Simulation summary

With HSE06 hybrid DFT, we obtain for ordered Ga<sub>0.875</sub>Al<sub>0.125</sub>N [P3m1] a unit-cell volume (16 atoms) of 179.8 Å³.